DFT results

Formula, Space group, Method, Remark, Total spin moment [μB/formula unit]
TiNiSb, F-43m, DFT-r2SCAN, -, 0.00
CuFe2Se4, "Fd-3m, No. 227", DFT-r2SCAN, -, 0.00
Fe6NiPtN2, "Fm-3m, No. 225", DFT-r2SCAN, another spin order may be lower, 17.57
K2Mg2Si2O7, "P-31m, No. 162", r2SCAN+rVV10, -, 0.00
A-neodymium oxide, -, DFT-r2SCAN, 4f moments left out, 0.00
rhombohedral antimony selenide, -, r2SCAN+rVV10, -, 0.00
Nb3SbS6, "P6322, No. 182", DFT-r2SCAN, -, 0.00
RuRe2O6, "Pbcn, No. 60", DFT-r2SCAN, -, 0.00
hexagonal Pd2Ge, P-62m, DFT-PBEsol, -, 0.00
L12 Ni3Pt, -, AM05, -, 2.03
EuFe2As2 (europium iron arsenide), "I4/mmm, No. 139", DFT-r2SCAN, -, 0.00
Ru2OsBe, P4/mmm, DFT-r2SCAN, -, 0.00